Computed values

| Compound | Symmetry | Method | Remark | Result |
|---|---|---|---|---|
| tetragonal CrPt3 | I4/mmm, tetragonal | PBEsol | another spin order may be lower | total magnetic moment 2.28 μB per formula unit |
| hexagonal YbCd3 | P63/mmc, hexagonal | BEEF-vdW | - | total magnetic moment per formula unit 0.00 μB |
| tetragonal Cs2MgH4 | I4/mmm, tetragonal | PBE | - | magnetic moment 0.00 μB per formula unit |
| MnNiP | P-62m | PBEsol | other calculations of this phase find no net moment | net moment 2.22 μB/formula unit |
| cubic MoH | F-43m, cubic | r2SCAN | - | net magnetic moment 0.00 μB/formula unit |
| trigonal Hg3Cd4Te6I2 | P3m1, trigonal | r2SCAN | - | total magnetic moment 0.00 μB/formula unit |
| orthorhombic PdPt2Ni | Pmmm, orthorhombic | WC | another spin order may be lower | net magnetic moment 1.60 μB/formula unit |
| tetragonal Pt5PbGe | P4/mmm, tetragonal | r2SCAN | - | magnetic moment per formula unit 0.00 μB |
| orthorhombic Ca2HfO4 | Pbam, orthorhombic | r2SCAN | - | total spin moment 0.00 μB per formula unit |
| L10 TiGa | P4/mmm | r2SCAN+rVV10 | - | net magnetic moment 0.00 μB per formula unit |
| monoclinic NaMgSbO4 | Pc, monoclinic | r2SCAN | - | total magnetic moment 0.00 μB/formula unit |
| triclinic Ba4Mn3Po(PO4)8 | P-1, triclinic | r2SCAN+U | the magnetic order is undecided | total magnetic moment per formula unit 3.00 μB |
| Mg5VO6 | P2/m | r2SCAN+U | - | M_tot per f.u. 0.00 μB |
| orthorhombic Co2Pd2Cu3 | Imm2, orthorhombic | r2SCAN | another spin order may be lower | net moment per formula unit 4.44 μB |
| MnCoAlB2 | Cmcm | r2SCAN | the magnetic order is undecided | net magnetic moment 2.82 μB per formula unit |
| rhombohedral Cs3In2Cl9 | R-3c, rhombohedral | HSE06 | - | net magnetic moment 0.00 μB/formula unit |
| Heusler Cu2ZrAl | - | PBE | - | total magnetic moment 0.00 μB per formula unit |
| rhombohedral B3O3N | R3m, rhombohedral | PBE | - | net moment 0.00 μB/formula unit |
| tetragonal ZrAsSe | P4/nmm, tetragonal | r2SCAN | - | magnetic moment 0.00 μB per formula unit |
| monoclinic Cs2RbCeF6 | P21/c, monoclinic | r2SCAN+U | - | net magnetic moment 1.0 μB per formula unit |
| tetragonal Na4HgIn2Ga | P-4m2, tetragonal | r2SCAN | - | net magnetic moment 0.00 μB/formula unit |
| orthorhombic Cs3TaO4 | Pmmn, orthorhombic | r2SCAN+rVV10 | - | total magnetic moment 0.00 μB per formula unit |
| tetragonal La2CoIrGe2 | P-4m2, tetragonal | PBEsol | - | total spin moment per formula unit 0.31 μB |
| Ba2Zn | I4/mmm | vdW-DF-cx | - | net moment per formula unit 0.00 μB |
| La2NiCuZn2 | Pmc21 | PBE | - | total magnetic moment 0.00 μB/formula unit |
| triclinic Zr2CrWTa4C8 | P-1, triclinic | HSE06 | another spin order may be lower | magnetic moment 2.32 μB per formula unit |
| rhombohedral Ba2BiNbO6 | R-3, rhombohedral | r2SCAN+rVV10 | - | total spin moment 0.00 μB/formula unit |
| FePbTeO6 | P312 | LDA | another spin order may be lower | magnetic moment per formula unit 2.00 μB |
| orthorhombic EuIrSi2 | Cmcm, orthorhombic | r2SCAN | - | total magnetic moment 0.00 μB/formula unit |
| monoclinic FeTa2TeS5 | Cm, monoclinic | r2SCAN+rVV10 | another spin order may be lower | net magnetic moment 2.37 μB/formula unit |
| hexagonal LiYPt2As2 | P63/mmc, hexagonal | r2SCAN | - | magnetic moment per formula unit 0.00 μB |
| rhombohedral Ba4Cu7Si3P13 | R3c, rhombohedral | r2SCAN | - | total spin moment 0.00 μB/formula unit |